First-principles data

PET-OMat-S (machine-learned potential) gives TaNb3Co8 in No. 160 a unit cell volume (hexagonal axes) of 455.1 Å³ and a number of formula units Z of 3.

HSE06+D3(BJ) predicts that C20H12I2N4O4 in Cc (remark: doubtful: the cell isn't fully relaxed) has a unit cell volume (Z = 4) of 1988 Å³.

PBEsol predicts that RbKTe in No. 216 has a unit cell volume of 567.7 Å³ and a number of formula units Z of 4.

r2SCAN predicts that K2TaSBr5 in No. 107 has a unit cell volume of 566.4 Å³ and a number of formula units Z of 2.